## TaVMnCo2NiSb3 in Cm
DFT (r2SCAN) results
net magnetic moment μ: 0.7 Bohr magnetons per atom

## triclinic C₁₂H₂₄N₁₀O₈Zn in P1̄, triclinic
r2SCAN+rVV10 results
modulus of rigidity (G): 7.5 GPa
Young's modulus (Y): 20.4 GPa
ν: 0.36
density: 1.69 g/cm^3
bulk modulus B: 21.5 GPa
universal anisotropy index A^U: 4.8

## monoclinic Ca₂AlTaO₆ in P2₁/c, monoclinic, temp. 600 K
DFT (r2SCAN) results
cubic-to-harmonic force ratio in percent at classical thermal displacements: 18
percentage of the inverse lifetime of heat-carrying phonons due to four-phonon collisions: 10
percentage of κ_lat carried by phonon coherences: 25

## tetragonal Fe₆GaGe in P4/mmm, tetragonal
MACE-MPA-0 (machine-learned potential) results
E_form: -0.1 eV/atom

## orthorhombic Ba₂Fe₂O₅ in Imma, orthorhombic
r2SCAN+U shifted to the HSE06 gap results
optical absorption edge at 1 μm⁻¹ (direct transitions only): 3.52 eV
calculated absorption threshold measured from the band-gap energy: 0.35 eV
optical absorption edge at 10 μm⁻¹ (direct transitions only): 3.79 eV
optical absorption coefficient for vertical transitions at a wavelength of 589 nm: 0.00 per μm
η_max of an ideal 0.5 μm thick solar cell (direct transitions only): 1.3 %

## monoclinic RbHBrF in Cm, monoclinic
r2SCAN+rVV10 shifted to the HSE06 gap results
optical absorption edge at 1 μm⁻¹ (direct transitions only): 6.00 eV
calculated absorption threshold measured from the band-gap energy: 0.11 eV
optical absorption edge at 10 μm⁻¹ (direct transitions only): 6.82 eV
optical absorption coefficient for vertical transitions at a wavelength of 589 nm: 0.00 per μm
η_max of an ideal 0.5 μm thick solar cell (direct transitions only): 0.0 %

## tetragonal YBi₂O₄Br in P4/mmm, tetragonal, conduction electrons
HSE06+SOC results
maximum power factor per unit relaxation time (PF/τ) at 300 K: 2.4 ×10¹⁰ W/(m K² s)
maximum power factor per unit relaxation time (PF/τ) at 600 K: 6.5 ×10¹⁰ W/(m K² s)
maximum power factor per unit relaxation time (PF/τ) at 900 K: 11 ×10¹⁰ W/(m K² s)

## Ca4MgS5 in Immm
DFT (r2SCAN) results
Frohlich coupling strength for holes: 3.28
binding energy E_pol of a hole polaron: 102 meV
hole polaron effective mass: 1.8 mₑ
effective LO phonon energy ħω_LO: 30 meV

## WB(112) [I4₁/amd] on a BaAl₂Te₄(100) [P4/nbm] substrate
r2SCAN+rVV10 results
remark: this method failed a lab check: work of separation
interfacial work of separation: 0.759 J/m2

## CaAgN in P42/mmc
hybrid DFT (HSE06) results
calculated energy gap: 1.2 eV

## hexagonal Nb₂ZnC in P6₃/mmc, hexagonal, biaxially strained by +2% in the (101̄0) plane
DFT (r2SCAN) results
lowest optical phonon frequency at Γ (imaginary shown as negative): 63.73 cm^-1

## monoclinic TlCrP₂O₇ in P2₁/c, monoclinic
r2SCAN+U results
paramagnetic Curie–Weiss temperature: -4.4 K

## trigonal Ag₇Au₂Sn₃ in P3m1, trigonal
DFT-PBEsol results
E_form: 0.1 eV/atom

## BeH2 in I-42d, (110) surface, 8.3 Å film
DFT (LDA) results
remark: doubtful: it includes the strain energy of another functional's geometry
surface energy σ: 1.1 J/m2

## SrBiS2Cl in C2/m
hybrid DFT (HSE06) results
bulk modulus B_0: 24 GPa

## Pb3Ge3S2Se2Te2 in Cm
optB88-vdW results
volume: 29 Å3/atom

## tetragonal Al₂SiTe in I4̄2d, tetragonal, temperature: 300
Boltzmann equation in the hybrid HSE06 results
average lattice thermal conductivity at 300 K from the Boltzmann transport equation (HSE06): 15.93 W/(m·K)
smallest eigenvalue of κ_lat (HSE06, phonon BTE, T = 300 K): 14.99 W/(m·K)
lattice thermal conductivity anisotropy ratio κ_max/κ_min at 300 K (BTE, HSE06): 1.09
average phonon linewidth-to-frequency ratio at 300 K from the Boltzmann transport equation with HSE06: 0.67 %
ratio of coherences' conductivity κ_C to total lattice thermal conductivity at 300 K (Boltzmann equation, HSE06): 0.67 %

## SrMn7N10 in Pc
DFT (r2SCAN) results
Mn 3d orbital occupancy per atom: 5.1
occupied Mn 3d band center relative to the Fermi level: -3.89 eV
N 2p orbital occupancy per atom: 4.2
occupied N 2p band center relative to the Fermi level: -4.56 eV

## monoclinic ZrVSe₄ in P2/m, monoclinic
vdW-DF results
calculated energy gap: 0.0 eV

## AuSiAs in C2
DFT (r2SCAN) results
remark: signs depend on the cell's orientation
electro-optical coefficient r32: 2.27 pm/V
electro-optical coefficient r43: 2.23 pm/V
electro-optical coefficient r12: -1.82 pm/V
electro-optical coefficient r61: -1.14 pm/V
electro-optical coefficient r41: -0.56 pm/V
electro-optical coefficient r63: 0.51 pm/V

## monoclinic Ag₂TeO₃ in P2₁/c, monoclinic, V_Ag, Wyckoff position 4e at (0.26, 0.75, 0.89), chemical potentials fixed by the host's decomposition products
r2SCAN with HSE06 band edges results
remark: further charges may be stable
midgap formation energy: 0.15 eV

## clausthalite (PbSe), [001]–[110] shear strain: +1.8%
hybrid DFT (HSE06) results
calculated energy gap: 0.7 eV
expt.: unstrained PbSe (Fm-3m): band gap = 0.27 eV (approximate)

## PbSe(111) [Fm3̄m] on a Ca₂AsI(0001) [R3̄m] substrate
r2SCAN+rVV10 results
interfacial work of separation: 0.233 J/m2
shortest interatomic distance across the interface: 3.84 angstrom
interfacial dipole: -0.677 eV

## orthorhombic RbGe₃As₃ in Pnma, orthorhombic, Sn_As, 4c site (0.04, 0.25, 0.87), most favorable growth conditions for this defect
r2SCAN+rVV10 with HSE06 band edges results
midgap formation energy: 0.67 eV

## monoclinic C₃H₈INO₂ in P2₁/c, monoclinic
r2SCAN+rVV10 results
E_above_hull: 115 meV per atom
atomisation energy per atom: 4.10 eV/atom
density: 2.10 g/cm^3
ΔH_f (incl. SOC): -0.510 eV/atom

## monoclinic Cr₂FeP₃ in P2₁/c, monoclinic, (111̄)-oriented surface
DFT (r2SCAN) results
surface energy σ: 1.4 J/m2

## Li3InSb2 in Ibam
DFT (r2SCAN) results
E_form: -0.5 eV/atom

## monoclinic V₅Pd in C2/m, monoclinic, biaxially strained by -2.25% in the (001) plane
MEAM (force field) results
remark: doubtful: it relaxed to a cell whose proportions differ from the given one's by over 8%
total energy per atom referenced to zero strain: 10.78 meV per atom
mean in-plane stress (negative in compression): -5.567 GPa

## Sr2YbNbO6 in P21/c
r2SCANh results
spin moment at the Yb site: 0.97 μ_B

## triclinic Cu₂HgBr₂I₂ in P1, triclinic
HSE03+SOC results
volume: 32 Å3/atom

## trigonal KCaPuBr₆ in P3̄1c, trigonal
r2SCAN+rVV10 results
E_above_hull: 31 meV per atom
atomisation energy per atom: 3.81 eV/atom
density: 4.09 g/cm^3
ΔH_f (incl. SOC): -2.044 eV/atom

## orthorhombic SrYAgS₃ in Cmcm, orthorhombic
DFT (r2SCAN) results
E_form: -1.9 eV/atom